DFT results

We ran EAM (force field) on titanium monoaluminide (Pnma, #62) (remark: doubtful: it relaxed to a cell whose proportions differ from the given one's by over 8%) and found that its energy difference ΔE with respect to the P4/mmm phase is 38.51 meV/atom.
When Au2CoSn (F-43m) is calculated with HSEsol (remark: doubtful: it includes the strain energy of another functional's geometry), the energy difference ΔE with respect to the P4/mmm phase is -112.0 meV/atom.
We ran RPA@PBEsol on TiAg (I41/amd) (remark: doubtful: it includes the strain energy of another functional's geometry) and found that its energy difference ΔE with respect to the P4/mmm phase is 56.78 meV/atom.